1. WZ InP, applied [11-20]–[0001] shear of +4.5%: Vashishta (force field) lowest optical-branch frequency at the BZ center (negative for an imaginary mode) 62.42 cm⁻¹
2. D022 NbAl3 in I4/mmm, (110)-plane biaxial strain: -2.4%: PBEsol lowest optical-branch frequency at the BZ center (negative for an imaginary mode) 186.7 cm⁻¹
3. SnGe4Si in Imm2, at 1.5 GPa: MACE-MPA-0 (machine-learned potential) lowest optical-branch frequency at the BZ center (negative for an imaginary mode) 68.67 cm⁻¹
4. InAl3AsSb3 in Cm, +3% biaxial strain in the (001) plane: r2SCAN lowest optical-branch frequency at the BZ center (negative for an imaginary mode) 46.39 cm⁻¹
5. K2CdSiSe4 in I-42m, constrained to the K2CdSiTe4 lattice: PBEsol lowest optical-branch frequency at the BZ center (negative for an imaginary mode) 12.13 cm⁻¹
6. Ba3Sr3S2Se4 in C2: r2SCAN lowest optical-branch frequency at the BZ center (negative for an imaginary mode) 74.23 cm⁻¹, relative permittivity εr (electronic contribution, averaged over directions) 4.621, polarization-averaged long-wavelength refractive index 2.150
7. MgSn2S2Se in Immm, constrained to the MgPb2S2Se lattice: r2SCAN lowest optical-branch frequency at the BZ center (negative for an imaginary mode) -124.6 cm⁻¹
8. CdPb3Sn2S6 in Pm: SOGGA lowest optical-branch frequency at the BZ center (negative for an imaginary mode) 29.44 cm⁻¹
9. rutile VO2 in P42/mnm, +0.75% biaxial strain in the (110) plane: SevenNet-0 (machine-learned potential) lowest optical-branch frequency at the BZ center (negative for an imaginary mode) -88.20 cm⁻¹
10. Y3ScIn4O12 in Pm: MACE-MPA-0 (machine-learned potential) lowest optical-branch frequency at the BZ center (negative for an imaginary mode) -79.39 cm⁻¹
11. Mg7S2Se3Te2 in R3m, +2% biaxial strain in the (0001) plane, other dimensions held: r2SCAN lowest optical-branch frequency at the BZ center (negative for an imaginary mode) 26.68 cm⁻¹
12. C49 HfSi2: SOGGA lowest optical-branch frequency at the BZ center (negative for an imaginary mode) 119.6 cm⁻¹
13. SnSiS4 in I-4: LDA lowest optical-branch frequency at the BZ center (negative for an imaginary mode) 90.62 cm⁻¹
14. NiIn2 in I4/mcm: PET-OMat-S (machine-learned potential) lowest optical-branch frequency at the BZ center (negative for an imaginary mode) 64.16 cm⁻¹
15. ordered Ge0.5Sn0.5Se in P4/mmm: PBEsol lowest optical-branch frequency at the BZ center (negative for an imaginary mode) -96.63 cm⁻¹
16. Pt2NiAl in P4/mmm: PBEsol lowest optical-branch frequency at the BZ center (negative for an imaginary mode) 85.98 cm⁻¹
17. Zr2VAl3 in R-3m: HSE06 lowest optical-branch frequency at the BZ center (negative for an imaginary mode) 137.8 cm⁻¹
18. ThSi2-type YSi2 in I41/amd, +3% biaxial strain in the (110) plane: PBEsol lowest optical-branch frequency at the BZ center (negative for an imaginary mode) 89.34 cm⁻¹
19. ZnSiSb2 in I-42d: PET-OMAD-S (machine-learned potential) lowest optical-branch frequency at the BZ center (negative for an imaginary mode) 60.73 cm⁻¹, average lattice thermal conductivity at room temperature 19.48 W m-1 K-1, basal-plane (⊥ c) lattice thermal conductivity at room temperature 19.47 W m-1 K-1, c-axis κ_lat at room temperature 19.51 W m-1 K-1, orientation-averaged phonon thermal conductivity at room temperature for isotopically pure material 19.93 W m-1 K-1
20. TaNbWMo in I4/mmm, -1.5% biaxial strain in (001), no Poisson relaxation: MACE-MPA-0 (machine-learned potential) lowest optical-branch frequency at the BZ center (negative for an imaginary mode) 130.2 cm⁻¹
21. Hf2ZrWN4 in Pmm2: PBEsol lowest optical-branch frequency at the BZ center (negative for an imaginary mode) 106.9 cm⁻¹, electron-phonon coupling parameter 0.448, electronic MFP λe (T = 300 K) 4.894 nm
22. ordered InAs0.25Sb0.75 in Pmm2, (001)-plane biaxial strain: -1%: PBEsol lowest optical-branch frequency at the BZ center (negative for an imaginary mode) 34.57 cm⁻¹
23. Ti2Bi in I4/mmm, (100)-plane biaxial strain: +2%: PET-OMat-S (machine-learned potential) lowest optical-branch frequency at the BZ center (negative for an imaginary mode) 63.19 cm⁻¹
24. TiSn3Se8 in P2/m, ε_[100] = +1.2%, uniaxial: rVV10 lowest optical-branch frequency at the BZ center (negative for an imaginary mode) -76.48 cm⁻¹
25. CsMgSbBr6 in P312: LDA lowest optical-branch frequency at the BZ center (negative for an imaginary mode) 21.88 cm⁻¹, relative permittivity εr (electronic contribution, averaged over directions) 3.661, polarization-averaged long-wavelength refractive index 1.913, optical birefringence (extraordinary minus ordinary) -0.213
26. AlS in P63/mmc, at a pressure of 3 GPa: optPBE-vdW lowest optical-branch frequency at the BZ center (negative for an imaginary mode) 40.25 cm⁻¹
27. In3AlPAs3 in Pmm2: B3LYP lowest optical-branch frequency at the BZ center (negative for an imaginary mode) 53.63 cm⁻¹
28. hexagonal MoP, applied [11-20]–[0001] shear of +2.4%: PBEsol lowest optical-branch frequency at the BZ center (negative for an imaginary mode) 389.6 cm⁻¹
29. InAlP2 in P-4m2, at 1.5 GPa: PBEsol lowest optical-branch frequency at the BZ center (negative for an imaginary mode) 57.79 cm⁻¹
30. La3FeBi in R3m, (0001)-plane biaxial strain: +2%: PBEsol lowest optical-branch frequency at the BZ center (negative for an imaginary mode) -63.46 cm⁻¹
31. rock-salt YN, (001)-plane biaxial strain: +1.5%: HSE06 lowest optical-branch frequency at the BZ center (negative for an imaginary mode) 150.6 cm⁻¹
32. Mn5Ni in P-62m: MEAM (force field) lowest optical-branch frequency at the BZ center (negative for an imaginary mode) 127.9 cm⁻¹